DFT results

With r²SCAN+rVV10, we obtain for Y2Te2S (space group Ibam) (T = 300 K) a size of cubic forces relative to harmonic forces in per cent for classical thermal motion of 18, a Γ_4ph as a percentage of Γ_total for heat-carrying phonons of 16 and a tunnelling contribution as a percentage of thermal conductivity of 9.
With r²SCAN, we obtain for NASICON-type CdZr4(PO4)6 (T = 300 K) a size of cubic forces relative to harmonic forces in per cent for classical thermal motion of 13.
With r²SCAN, we obtain for La3FeGaS7 (space group P63) (at 300 K) a size of cubic forces relative to harmonic forces in per cent for classical thermal motion of 19, a Γ_4ph as a percentage of Γ_total for heat-carrying phonons of 13 and a tunnelling contribution as a percentage of thermal conductivity of 32.
With r²SCAN, we obtain for LuCu2O4 (space group C2/c) (T = 600 K) a size of cubic forces relative to harmonic forces in per cent for classical thermal motion of 22, a Γ_4ph as a percentage of Γ_total for heat-carrying phonons of 6 and a tunnelling contribution as a percentage of thermal conductivity of 7.
With r²SCAN, we obtain for BaY2PtO5 (space group P4/mbm) (at 600 K) a size of cubic forces relative to harmonic forces in per cent for classical thermal motion of 21, a Γ_4ph as a percentage of Γ_total for heat-carrying phonons of 17 and a tunnelling contribution as a percentage of thermal conductivity of 35.
With r²SCAN+rVV10, we obtain for ZnIn2SeS3 (space group P1) (at 300 K) a size of cubic forces relative to harmonic forces in per cent for classical thermal motion of 19, a Γ_4ph as a percentage of Γ_total for heat-carrying phonons of 9 and a tunnelling contribution as a percentage of thermal conductivity of 1.
Calculations on copper titanate (space group P-1) (T = 600 K) with r²SCAN yield a size of cubic forces relative to harmonic forces in per cent for classical thermal motion of 22, a Γ_4ph as a percentage of Γ_total for heat-carrying phonons of 18 and a tunnelling contribution as a percentage of thermal conductivity of 19.
Calculations on LaGaSe2 (space group Pm) (T = 600 K) with r²SCAN+rVV10 yield a size of cubic forces relative to harmonic forces in per cent for classical thermal motion of 24, a Γ_4ph as a percentage of Γ_total for heat-carrying phonons of 10 and a tunnelling contribution as a percentage of thermal conductivity of 7.
Calculations on Cu2InAlS4 (space group I-42m) (at 300 K) with r²SCAN yield a size of cubic forces relative to harmonic forces in per cent for classical thermal motion of 21, a Γ_4ph as a percentage of Γ_total for heat-carrying phonons of 16 and a tunnelling contribution as a percentage of thermal conductivity of 2.
With r²SCAN+rVV10, we obtain for chromium sulfide bromide (space group Pmmn) (T = 600 K) a size of cubic forces relative to harmonic forces in per cent for classical thermal motion of 22, a Γ_4ph as a percentage of Γ_total for heat-carrying phonons of 18 and a tunnelling contribution as a percentage of thermal conductivity of 2.
With r²SCAN, we obtain for Er3NiGaS7 (space group P6_3) (T = 600 K) a size of cubic forces relative to harmonic forces in per cent for classical thermal motion of 25, a Γ_4ph as a percentage of Γ_total for heat-carrying phonons of 10 and a tunnelling contribution as a percentage of thermal conductivity of 27.
With r²SCAN, we obtain for Ba2La2ZnW2O12 (space group R-3) (at 300 K) a size of cubic forces relative to harmonic forces in per cent for classical thermal motion of 15, a Γ_4ph as a percentage of Γ_total for heat-carrying phonons of 7 and a tunnelling contribution as a percentage of thermal conductivity of 21.
With r²SCAN+rVV10, we obtain for BaP4Te2 (space group Pnma) (T = 300 K) a size of cubic forces relative to harmonic forces in per cent for classical thermal motion of 17, a Γ_4ph as a percentage of Γ_total for heat-carrying phonons of 12 and a tunnelling contribution as a percentage of thermal conductivity of 7.
With r²SCAN+rVV10, we obtain for monoclinic NbTe2 (space group C2/m) (at 300 K) a size of cubic forces relative to harmonic forces in per cent for classical thermal motion of 16, a Γ_4ph as a percentage of Γ_total for heat-carrying phonons of 6 and a tunnelling contribution as a percentage of thermal conductivity of 1.
Calculations on FeSb2Se4 (space group C2/m) (at 300 K) with r²SCAN+rVV10 yield a size of cubic forces relative to harmonic forces in per cent for classical thermal motion of 22, a Γ_4ph as a percentage of Γ_total for heat-carrying phonons of 9 and a tunnelling contribution as a percentage of thermal conductivity of 20.
With r²SCAN+rVV10, we obtain for BaCaZnSb2 (space group Cmc21) (at 300 K) a size of cubic forces relative to harmonic forces in per cent for classical thermal motion of 20, a Γ_4ph as a percentage of Γ_total for heat-carrying phonons of 10 and a tunnelling contribution as a percentage of thermal conductivity of 6.